When Ga2MgTe2Se2 (space group C2) is calculated with r2SCAN and r2SCAN+rVV10 (remark: signs depend on the cell's orientation), the electrooptic constant r63 is 0.61 pm/V and the electrooptic constant r22 is 0.11 pm/V.

We ran r2SCAN with HSE06 band edges on a substitutional Ce impurity at the Pd site in Pd3Nb2Se8 (space group Pbam) (site 4g at 0.14 0.28 0, in the growth that favours it most) (remark: further charges may be stable) and found that its E_form at the VBM (q = +2) is 1.00 eV, its E_form at the VBM (q = +1) is 1.22 eV and its E_form at the VBM (q = 0) is 2.06 eV.

We ran r²SCAN on Nb3Ba5O3F20 (space group P6_3/m) and found that its net spin moment is 0.03 μ_B/atom.

We ran r²SCAN on Ni4TiSc (space group F-43m) and found that its ω_p is 3.25 eV, its root-mean-square Fermi velocity is 2.51 ×10⁵ m/s and its ρλ is 12.7 ×10⁻¹⁶ Ω m².